First-principles data

CuRh6Ti5 (Immm)
functional: r2SCAN meta-GGA
calculated band-gap energy: 0.00 eV

PtNb2Hf (P42/mmc), in the unit cell of TiNb2Pt
functional: r2SCAN meta-GGA
calculated band-gap energy: 0.00 eV

Co3WSi4 (R3)
functional: vdW-DF3-opt2
calculated band-gap energy: 0.00 eV

MnK3F6 (P21/c)
functional: HSE06 hybrid DFT
calculated band-gap energy: 3.58 eV

ThKRbBr6 (P-31c)
functional: r²SCAN+rVV10
calculated band-gap energy: 4.50 eV

MnGaP2O8 (C2), on the lattice of AlGaP2O8
functional: HSE06 hybrid DFT
calculated band-gap energy: 2.47 eV

C6H8N2 (P21/c)
functional: HSE06 hybrid DFT
calculated band-gap energy: 4.01 eV

Nb2TaSi6 (I212121), I212121 site ordering, fraction of unlike pairs = 67%
functional: PBEsol+DMFT
calculated band-gap energy: 0.00 eV

Ca4Po3S (Pm-3m)
functional: MGGAC
calculated band-gap energy: 2.40 eV

Nb4GeC2P (P-6m2)
functional: r2SCAN meta-GGA
calculated band-gap energy: 0.00 eV

TaTiSe4 (P2/m)
functional: r²SCAN+rVV10
calculated band-gap energy: 0.00 eV

Al2In2N3P (Pmm2), in the unit cell of Ga2Al2N3P
functional: MGGAC
calculated band-gap energy: 0.73 eV

FeCuTeO6 (P42nm)
functional: HSE06 hybrid DFT
calculated band-gap energy: 1.63 eV

AuPrSi (P63mc)
functional: HSE06 hybrid DFT
calculated band-gap energy: 0.00 eV

ordered Sr0.5Ca0.5O2 (C2/m)
functional: evGW0@PBEsol
calculated band-gap energy: 5.42 eV

BiCe3Na4S8 (R-3m)
functional: HSE06 hybrid DFT
calculated band-gap energy: 3.17 eV

Ca3As2 (R-3c)
functional: r2SCAN meta-GGA
calculated band-gap energy: 1.71 eV

AlMg2AgSe4 (I-42m)
functional: HSE06 hybrid DFT
calculated band-gap energy: 2.91 eV

In2AgLa3Se8 (Pmc21)
functional: HSE06 hybrid DFT
calculated band-gap energy: 1.37 eV

NpPdBaS3 (P21/m)
functional: r2SCAN meta-GGA
calculated band-gap energy: 0.00 eV

CrMn2SbN (P4/mmm)
functional: HSE06 hybrid DFT
calculated band-gap energy: 0.00 eV

InSHSe (Cmc21)
functional: HSE06 hybrid DFT
calculated band-gap energy: 2.18 eV

Ru3ZrHf2Ge2Si (Amm2)
functional: HSE06 hybrid DFT
calculated band-gap energy: 0.00 eV

SnTaNbTe6 (Cm)
functional: rev-vdW-DF2
calculated band-gap energy: 0.00 eV